With r²SCAN, we obtain for L12 FeNi₃ a ferromagnetic stabilization energy at fixed geometry of 112.5 meV per magnetic atom, a change in ferromagnetic stabilization energy per 1% increase in volume of 0.39 meV per magnetic atom, a volume change on going from antiparallel to parallel spin order of 0.28 % and a local moment size ratio mFM/m_AFM of 1.45.